Simulation summary

- tetragonal Y$_2$Pt$_5$Si$_2$ in P4/mmm: r2SCAN meta-GGA E$_f$ -1.18 eV/atom
- monoclinic InB$_3$N$_4$ in Pm: RPA@r²SCAN E$_f$ -0.51 eV/atom
- rhombohedral GaSiTe in R$\bar{3}$m: r2SCAN meta-GGA E$_f$ -0.27 eV/atom
- triclinic MoBr$_2$Cl$_3$ in P$\bar{1}$: r²SCAN+U+rVV10 E$_f$ -0.73 eV/atom
- orthorhombic Mg$_6$FeVO$_8$ in Cmmm: r²SCAN+U E$_f$ -2.71 eV/atom
- triclinic C$_{11}$H$_{10}$BN$_2$F$_3$ in P1: r²SCAN+rVV10 E$_f$ -0.19 eV/atom
- Na3CmF8 in I4/mmm: r2SCAN meta-GGA E$_f$ -2.99 eV/atom
- hexagonal TaNbCN in P6$_3$mc: DFT (PBEsol) E$_f$ -0.93 eV/atom
- triclinic Zr$_3$WMn$_8$ in P1: r2SCAN meta-GGA E$_f$ -0.05 eV/atom
- monoclinic Ba$_2$Mg$_6$SnSi$_2$ in Cm: SevenNet-l3i5 (machine-learned potential) E$_f$ -0.26 eV/atom
- tetragonal YFe$_2$SiB in I4mm: r2SCAN meta-GGA E$_f$ -0.41 eV/atom
- triclinic In$_6$Te$_3$Se$_2$S in P1: vdW-DF3-opt2 E$_f$ -0.40 eV/atom